Calculated properties

| crystal | symmetry | method | remark | net moment per formula unit [μB] |
|---|---|---|---|---|
| NiTiTeO6 | P-31c, #163 | r2SCAN+U | - | 0.00 |
| Mn2TiGa | Fm-3m, #225 | r2SCAN | - | 4.79 |
| CsInSiF6 | F-43m, #216 | r2SCAN+rVV10 | - | 0.00 |
| ZrMnCu2 | P4mm, #99 | r2SCAN | another spin order may be lower | 3.53 |
| Li2MnN2 | Ibam | r2SCAN+rVV10 | - | 0.00 |
| Ti2Nb6B | Cmcm | PBEsol | - | 0.00 |
| CeHCl2 | P6_3/mmc, #194 | rVV10 | other calculations of this phase find no net moment | 1.0 |
| CoRhAl | P3m1 | LDA | another spin order may be lower | 1.61 |